Simulation summary

rhombohedral AuSn2P (space group R-3m, No. 166) was studied in r2SCAN meta-GGA, where its electric field gradient Vzz at Sn equals -3.67 ×10²¹ V/m², its EFG asymmetry parameter η at the Sn site equals 0.00, its electric field gradient Vzz at P equals 0.09 ×10²¹ V/m² and its EFG asymmetry parameter η at the P site equals 0.00.